Computed values

Within r2SCAN, Zr6PtO (P-1) is found to have a ρλ along the worst axis of 24.2 ×10⁻¹⁶ Ω m².
Ta3SiC (Cmcm) was studied in r2SCAN, where its ρλ along the worst axis equals 19.2 ×10⁻¹⁶ Ω m².
Within r2SCAN, Y7PdS5 (Cmcm) is found to have a ρλ along the worst axis of 57.3 ×10⁻¹⁶ Ω m².
Within r2SCAN, IrSi4P4 (P1) is found to have a ρλ along the worst axis of 36.4 ×10⁻¹⁶ Ω m².
TiP3TeO12 (R3c) was studied in r2SCAN, where its ρλ along the worst axis equals 71.0 ×10⁻¹⁶ Ω m².
V4FeRu5 (P4/mmm) was studied in r2SCAN, where its ρλ along the worst axis equals 15.2 ×10⁻¹⁶ Ω m² and its current spin polarization equals -26 %.
ScFe4Ge6 (Fmm2) was studied in r2SCAN, where its ρλ along the worst axis equals 371 ×10⁻¹⁶ Ω m².
Within r2SCAN, La2SnSi (Amm2) is found to have a ρλ along the worst axis of 31.7 ×10⁻¹⁶ Ω m² and a current spin polarization of -1 %.
La12Zn5In (Immm) was studied in r2SCAN, where its ρλ along the worst axis equals 43.2 ×10⁻¹⁶ Ω m².
Within r2SCAN, MnAu8In2 (Immm) is found to have a ρλ along the worst axis of 12.8 ×10⁻¹⁶ Ω m² and a current spin polarization of 24 %.
Within r2SCAN, CaInGa (P6_3mc) is found to have a ρλ along the worst axis of 161 ×10⁻¹⁶ Ω m².
Within r2SCAN, CaScCu2Si2 (P-3m1) is found to have a ρλ along the worst axis of 22.1 ×10⁻¹⁶ Ω m².
TiW (Amm2) was studied in r2SCAN, where its ρλ along the worst axis equals 11.9 ×10⁻¹⁶ Ω m².
Within r2SCAN, FePd6In (P4/mmm) is found to have a ρλ along the worst axis of 14.8 ×10⁻¹⁶ Ω m² and a current spin polarization of 51 %.
Sr3TcN3 (R-3) was studied in r2SCAN, where its ρλ along the worst axis equals 201 ×10⁻¹⁶ Ω m².
Within r2SCAN, Sr5InAl8 (R-3m) is found to have a ρλ along the worst axis of 48.8 ×10⁻¹⁶ Ω m².